Computed values

- BeHg₄SeTe₄ in R3m: PBEsol volume of the conventional unit cell (hexagonal axes, Z = 3) 930.1 Å³